Computed values

hexagonal Na6ZnS4 (P63mc) / DFT-r2SCAN / barrier height for polarisation switching, upper bound 60.4 meV per atom / polar well depth ΔE per atom (upper bound) 60.4 meV per atom / upper bound on the ideal switching field 164 MV/cm / energy of the nonpolar reference structure relative to the polar phase 60.4 meV per atom